| Crystal | Functional | Remark | Conduction-band edge of In0.8125Ga0.1875Sb above that of InSb [eV] | Valence-band edge of InSb above that of In0.8125Ga0.1875Sb [eV] | Calculated bandgap of InSb [eV] | Calculated bandgap of In0.8125Ga0.1875Sb [eV] |
|---|---|---|---|---|---|---|
| InSb/In0.8125Ga0.1875Sb on InAs0.0625Sb0.9375(110) | HSE06 + SOC | a layer has next to no gap | -0.110 | -0.00213 | 0.0969 | -0.0150 |